Calculated properties

r²SCAN run on hexagonal Y3Pd5 (P-62m) finished: average net Bader charge per Y atom = 1.75 e, average net Bader charge per Pd atom = -1.05 e
r²SCAN run on rhombohedral La6CoRh2Pd (R3) finished: average net Bader charge per La atom = 1.07 e, average net Bader charge per Co atom = -1.50 e, average net Bader charge per Rh atom = -1.72 e, average net Bader charge per Pd atom = -1.49 e